DFT results

compound, symmetry, method, result
Hf4InC3, P63/mmc, r2SCAN meta-GGA, Hf 5d projected DOS at the Fermi level (states/eV per Hf atom) 0.29; In 5s projected DOS at the Fermi level (states/eV per In atom) 0.031; In 5p projected DOS at the Fermi level (states/eV per In atom) 0.14; C 2p projected DOS at the Fermi level (states/eV per C atom) 0.035
Y₃HfAs₄, Cmmm, r2SCAN meta-GGA, Y 4d projected DOS at the Fermi level (states/eV per Y atom) 0.26; Hf 5d projected DOS at the Fermi level (states/eV per Hf atom) 0.52; As 4s projected DOS at the Fermi level (states/eV per As atom) 0.003; As 4p projected DOS at the Fermi level (states/eV per As atom) 0.075
Mg2Co3Ni, R-3m, r2SCAN meta-GGA, Co 3d projected DOS at the Fermi level (states/eV per Co atom) 0.87; Ni 3d projected DOS at the Fermi level (states/eV per Ni atom) 0.66
FePd9Cu2, P4/mmm, r2SCAN meta-GGA, Fe 3d projected DOS at the Fermi level (states/eV per Fe atom) 0.67; Pd 4d projected DOS at the Fermi level (states/eV per Pd atom) 0.98; Cu 3d projected DOS at the Fermi level (states/eV per Cu atom) 0.16
RhZn₂Al, I4/mmm, r2SCAN meta-GGA, Rh 4d projected DOS at the Fermi level (states/eV per Rh atom) 0.31; Zn 3d projected DOS at the Fermi level (states/eV per Zn atom) 0.007; Al 3p projected DOS at the Fermi level (states/eV per Al atom) 0.27
BaCuSi₂, Pmmn, r2SCAN meta-GGA, Ba 5d projected DOS at the Fermi level (states/eV per Ba atom) 0.46; Cu 3d projected DOS at the Fermi level (states/eV per Cu atom) 0.075; Si 3p projected DOS at the Fermi level (states/eV per Si atom) 0.24
CaMgAg₂Sb₂, Pm, r2SCAN meta-GGA, Ca 3d projected DOS at the Fermi level (states/eV per Ca atom) 0.011; Ag 4d projected DOS at the Fermi level (states/eV per Ag atom) 0.009; Sb 5s projected DOS at the Fermi level (states/eV per Sb atom) 0.003; Sb 5p projected DOS at the Fermi level (states/eV per Sb atom) 0.054
HfZr₂Co₄As₄, Pm, r2SCAN meta-GGA, Hf 5d projected DOS at the Fermi level (states/eV per Hf atom) 0.44; Zr 4d projected DOS at the Fermi level (states/eV per Zr atom) 0.31; Co 3d projected DOS at the Fermi level (states/eV per Co atom) 0.63; As 4s projected DOS at the Fermi level (states/eV per As atom) 0.008; As 4p projected DOS at the Fermi level (states/eV per As atom) 0.080
Cu₃Au₂Al, Cmmm, r2SCAN meta-GGA, Cu 3d projected DOS at the Fermi level (states/eV per Cu atom) 0.10; Au 5d projected DOS at the Fermi level (states/eV per Au atom) 0.090; Al 3p projected DOS at the Fermi level (states/eV per Al atom) 0.40
La₃GeSb, Cmcm, r2SCAN+rVV10, La 5d projected DOS at the Fermi level (states/eV per La atom) 0.93; La 4f projected DOS at the Fermi level (states/eV per La atom) 0.070; Ge 4s projected DOS at the Fermi level (states/eV per Ge atom) 0.011; Ge 4p projected DOS at the Fermi level (states/eV per Ge atom) 0.16; Sb 5s projected DOS at the Fermi level (states/eV per Sb atom) 0.004; Sb 5p projected DOS at the Fermi level (states/eV per Sb atom) 0.074
Zr₆Ir₇Al₁₆, Fm-3m, r2SCAN meta-GGA, Zr 4d projected DOS at the Fermi level (states/eV per Zr atom) 0.65; Ir 5d projected DOS at the Fermi level (states/eV per Ir atom) 0.25; Al 3p projected DOS at the Fermi level (states/eV per Al atom) 0.17
BaEuZnTe₃, Cmcm, r2SCAN+rVV10, Ba 5d projected DOS at the Fermi level (states/eV per Ba atom) 0.004; Eu 5d projected DOS at the Fermi level (states/eV per Eu atom) 0.003; Eu 4f projected DOS at the Fermi level (states/eV per Eu atom) 0.47; Zn 3d projected DOS at the Fermi level (states/eV per Zn atom) 0.00; Te 5s projected DOS at the Fermi level (states/eV per Te atom) 0.00; Te 5p projected DOS at the Fermi level (states/eV per Te atom) 0.004